DFT-r2SCAN predicts that Fe3RuSi4 (Im-3m) has a ρ of 7.31 g/cm³, an energy relative to competing phases of 73 meV per atom, a cohesive energy of 5.17 eV/atom and an electronic density of states at the Fermi level N(EF) of 0.08 per eV per atom. Experiment gives unstrained KTaO3 (perovskite, Pm-3m) an electron mass of 0.69 m_e. SCAN gives KTO (Pm-3m) (-1.2% biaxial strain in the (001) plane) a me* of 0.41 m₀. Experiment gives RbMnBr3 (P63/mmc) an ordered moment of 3.6 μB (CsNiCl3 type, for Mn, extrapolated to 0 K, neutron diffraction). r2SCAN+U predicts that rubidium manganese bromide (P6_3/mmc) has a largest atom-resolved magnetic moment of 4.55 Bohr magnetons, a magnetization of 0.00 T and an E(lowest non-FM order) − E(FM) of -22 meV per magnetic atom. DFT-PBEsol gives Cd(Ir) in CrB-type ThIr (1 in 12) an energy of substitution of 1.88 eV. r2SCAN+rVV10 gives half-Heusler ErPtSb a ΔHf of -1.36 eV/atom. DFT-r2SCAN predicts that ScPdZnSi2 (I-4m2) has a ΔHf of -0.65 eV/atom. DFT-r2SCAN gives BaCr2As2 (I4/mmm) a total magnetic moment per atom of 0.00 μ_B/atom. PET-OMat-S+D3(BJ) (machine-learned potential) predicts that beryllium molybdate (F-43m) has a GH of 27.95 GPa, a Hill Young's modulus EH of 75.09 GPa, a polycrystalline Poisson's ratio ν (Hill average) of 0.344, a speed of sound (longitudinal, polycrystalline) of 7.041 km s⁻¹, a transverse sound velocity vt of the polycrystalline aggregate of 3.438 km s⁻¹ and a θD^el of 425.2 K. DFT-r2SCAN gives PbLaLuS4 (Pnma) a ΔHf of -1.92 eV/atom. an independent-particle absorption spectrum (r2SCAN, shifted to HSE06's gap) gives CdTiO3 (R3c) (gap: HSE06, wavelength: 589, thickness: 500) a computed offset of the absorption edge above Eg of 0.04 eV, a variation of the optical absorption onset with polarisation of 0.26 eV, an optical absorption coefficient α at 589 nm of 0.00 per μm, a theoretical maximum solar cell efficiency for a film 500 nm thick of 0.0 %, an index of refraction at 589 nm of 2.36 and an optical birefringence at 589 nm of 0.129. r2SCAN+rVV10 gives (NH4)2(Br3)Br (P222_1) a volume of 14.8 A^3/atom. In the lab, unstrained Ag (Fm-3m) shows an electron–phonon coupling constant of 0.11 (tunnelling). DFT-PBEsol predicts that elemental silver (+1.5% shear strain between [001] and [110]) has an e-ph coupling constant of 0.122 and a mean free path of electrons at 300 K of 52.60 nm.